Crystal, Space group, Method, Result
GePd₅, No. 12, r2SCAN+SOC, volume of the conventional unit cell (12 atoms) 179.1 Å³; volume per atom 14.92 Å³
PbSe₃TeZn₃, No. 6, DFT (PBEsol), unit cell volume 209.8 Å³; number of atoms in the cell 8
NaTl-type LiCd, Fd-3m, PET-OMat-S (machine-learned potential), conventional cell volume (16 atoms) 307.5 Å³; volume per atom 19.22 Å³
HgMnTe2, Cm, MACE-MPA-0 (machine-learned potential), unit-cell volume 279.8 Å³; number of atoms in the cell 8